Simulation summary

PET-OMat-S (machine-learned potential) gives Mg<sub>6</sub>AuSb (space group Amm2) a cell volume of 354.4 Å³ and a number of atoms in the cell of 16.
r²SCAN predicts that Ge(SeO<sub>3</sub>)<sub>2</sub> (space group Pa-3) has a unit cell volume of 474.5 Å³ and a number of atoms in the cell of 36.
r²SCAN+SOC gives IrB<sub>2</sub> (space group P6<sub>3</sub>/mmc) a unit cell volume (Z = 2) of 56.96 Å³.
mBEEF predicts that MgHg2Zn2Se5 (space group I-4m2) has a cell volume V of 523.2 Å³ and a number of formula units Z of 2.
r²SCAN predicts that Tl<sub>2</sub>TiO<sub>3</sub> (space group Pnma) has a volume of the conventional unit cell of 464.4 Å³ and a number of atoms in the cell of 24.
r²SCAN gives half-Heusler TiRhBi a unit-cell volume of 242.6 Å³ and a number of atoms in the cell of 12.
MACE-MPA-0 (machine-learned potential) predicts that Y<sub>3</sub>GaO (space group Pm-3m) has a volume of the unit cell (Z = 1) of 104.7 Å³.
r²SCAN predicts that La2Y2O5 (space group R-3m) has a unit cell volume (hexagonal axes, Z = 3) of 409.6 Å³.
r²SCAN+rVV10 gives AgPb<sub>2</sub>InS<sub>4</sub> (space group P2/m) a unit cell volume (8 atoms) of 181.2 Å³ and a volume per atom of 22.65 Å³.
r²SCAN+SOC gives Pd<sub>9</sub>InSb<sub>2</sub> (space group P-3m1) a unit-cell volume (Z = 1) of 193.3 Å³ and a volume per atom of 16.11 Å³.
r²SCAN predicts that Ba<sub>4</sub>Pd<sub>3</sub> (space group I-43d) has a volume of the unit cell of 945.8 Å³, a number of formula units Z of 4 and a volume per atom of 33.78 Å³.
MACE-MPA-0 (machine-learned potential) predicts that TaRuFeIn (space group F-43m) has a unit cell volume of 248.1 Å³ and a number of atoms in the cell of 16.
r²SCAN+rVV10 predicts that Y<sub>4</sub>Sb<sub>3</sub>Se (space group Cmmm) has a unit cell volume (Z = 2) of 450.1 Å³.
PET-OMat-S (machine-learned potential) gives CaLaCu<sub>2</sub>Si<sub>4</sub> (space group Amm2) a volume of the unit cell of 292.9 Å³ and a number of formula units Z of 2.
r²SCAN predicts that CeMnFeB6 (space group Pbam) has a cell volume of 339.8 Å³, a number of atoms in the cell of 36 and a volume per atom of 9.440 Å³.
PET-OMat-S+D3(BJ) (machine-learned potential) predicts that W2S3Se (space group P2/m) has a unit cell volume of 218.5 Å³ and a number of formula units Z of 2.
r²SCAN predicts that BaCdSb<sub>2</sub> (space group P4/nmm) has a cell volume (8 atoms) of 259.9 Å³ and a volume per atom of 32.49 Å³.
PET-OMAD-S (machine-learned potential) predicts that Mg4GeSe4S (space group Cm) has a conventional cell volume (20 atoms) of 399.8 Å³.
r²SCAN predicts that LiMo2Ni6 (space group Immm) has a cell volume of 211.5 Å³ and a number of atoms in the cell of 18.
r²SCAN gives Ti4NiRh (space group P4/mmm) a unit cell volume of 89.04 Å³ and a number of formula units Z of 1.
GGA-PBEsol gives rock-salt ScN (space group Fm-3m) a conventional cell volume of 88.99 Å³ and a number of formula units Z of 4.
HSE06 gives CdZrF<sub>6</sub> (space group Fm-3m) a cell volume V of 610.0 Å³ and a number of atoms in the cell of 32.
PET-MAD-S 1.6 (machine-learned potential) gives Ga<sub>2</sub>NAs (space group P3m1) a unit cell volume of 132.9 Å³ and a number of formula units Z of 2.
rev-vdW-DF2 gives BiTe5 (space group Cmcm) a conventional cell volume (Z = 4) of 793.7 Å³ and a volume per atom of 33.07 Å³.
r²SCAN predicts that Lu<sub>2</sub>ZnS<sub>4</sub> (space group Pnma) has a cell volume V (28 atoms) of 635.0 Å³.
r²SCAN+rVV10 gives RbAlAs<sub>2</sub> (space group P4<sub>2</sub>/mnm) a unit cell volume (16 atoms) of 441.4 Å³.
r²SCAN gives Gd<sub>3</sub>AlO<sub>6</sub> (space group Cmc2<sub>1</sub>) a unit cell volume (40 atoms) of 545.2 Å³.
vdW-DF-C09 predicts that InSe (space group Cm) has a cell volume V (Z = 4) of 235.0 Å³ and a volume per atom of 29.37 Å³.
GGA-PBEsol gives Ge<sub>7</sub>S<sub>5</sub>Se<sub>2</sub> (space group R-3m) a cell volume (hexagonal axes, Z = 3) of 827.6 Å³.
HSE06 gives HfTaPt2Si2 (space group Pmn21) a unit cell volume of 185.3 Å³ and a number of formula units Z of 2.
r²SCAN+rVV10 gives MgGe3Te4 (space group Pm-3m) a volume of the conventional unit cell of 209.1 Å³ and a number of formula units Z of 1.
r²SCAN predicts that TaWN (space group P3m1) has a unit cell volume (3 atoms) of 38.29 Å³.